formula, symmetry, functional, remark, result
rhombohedral MgHfN2, R-3m, r2SCAN with spin–orbit coupling, -, carrier concentration n = p in the undoped material at 900 K 9.6e+15 per cm³
rhombohedral TlScSe2, R-3m, HSE06 with spin–orbit coupling, -, carrier concentration n = p in the undoped material at 600 K 9.3e+15 per cm³; carrier concentration n = p in the undoped material at 900 K 3e+17 per cm³
orthorhombic MgB2C2, Cmce, r2SCAN with spin–orbit coupling, "The undoped crystal's own electrons and holes change the coefficient by 10 μV/K or more up to 10¹⁸ per cm³ at 900 K, and the second set's often at heavier doping and lower temperature too. Those values hang on the gap, and on giving electrons and holes the same relaxation time. r2SCAN usually makes a gap too narrow. HSE06 gives these bands a gap of 1.85 eV", carrier concentration n = p in the undoped material at 600 K 6e+14 per cm³; carrier concentration n = p in the undoped material at 900 K 8.8e+16 per cm³
rhombohedral Ag3BiS3, R3c, r2SCAN with spin–orbit coupling, "The undoped crystal's own electrons and holes change the coefficient by 10 μV/K or more up to 10¹⁸ per cm³ at 900 K, and the second set's often at heavier doping and lower temperature too. Those values hang on the gap, and on giving electrons and holes the same relaxation time. r2SCAN usually makes a gap too narrow. HSE06 gives these bands a gap of 1.28 eV", carrier concentration n = p in the undoped material at 600 K 3.2e+16 per cm³; carrier concentration n = p in the undoped material at 900 K 8.1e+17 per cm³
tetragonal AgGa2AsSe2, I-4m2, r2SCAN with spin–orbit coupling, "The undoped crystal's own electrons and holes change the coefficient by 10 μV/K or more up to 10¹⁹ per cm³ at 600 K and up to 10¹⁹ at 900 K, and the second set's often at heavier doping and lower temperature too. Those values, of which some even have their sign reversed, hang on the gap, and on giving electrons and holes the same relaxation time. r2SCAN usually makes a gap too narrow. HSE06 gives these bands a gap of 0.84 eV", carrier concentration n = p in the undoped material at 300 K 3.4e+15 per cm³; carrier concentration n = p in the undoped material at 600 K 3.9e+17 per cm³; carrier concentration n = p in the undoped material at 900 K 2.7e+18 per cm³
D022 NbGa3, -, r2SCAN with spin–orbit coupling, "The undoped crystal's own electrons and holes change the coefficient by 10 μV/K or more up to 10²¹ per cm³ at 300 K, up to 10²¹ at 600 K and up to 10²¹ at 900 K, and the second set's often at heavier doping and lower temperature too. Those values, of which some even have their sign reversed, hang on the overlap, and on giving electrons and holes the same relaxation time. HSE06 gives these bands no gap", carrier concentration n = p in the undoped material at 300 K 5e+20 per cm³; carrier concentration n = p in the undoped material at 600 K 5.7e+20 per cm³; carrier concentration n = p in the undoped material at 900 K 6.7e+20 per cm³
monoclinic Ag2In2Te3S, C2, r2SCAN with spin–orbit coupling, "The undoped crystal's own electrons and holes change the coefficient by 10 μV/K or more up to 10¹⁸ per cm³ at 600 K and up to 10¹⁹ at 900 K, and the second set's often at heavier doping and lower temperature too. Those values, of which some even have their sign reversed, hang on the gap, and on giving electrons and holes the same relaxation time. r2SCAN usually makes a gap too narrow. HSE06 gives these bands a gap of 0.94 eV", carrier concentration n = p in the undoped material at 300 K 1e+14 per cm³; carrier concentration n = p in the undoped material at 600 K 6e+16 per cm³; carrier concentration n = p in the undoped material at 900 K 7.4e+17 per cm³
rock-salt LuBi, Fm-3m, HSE06 with spin–orbit coupling, -, carrier concentration n = p in the undoped material at 300 K 6.8e+20 per cm³; carrier concentration n = p in the undoped material at 600 K 6.9e+20 per cm³; carrier concentration n = p in the undoped material at 900 K 7.1e+20 per cm³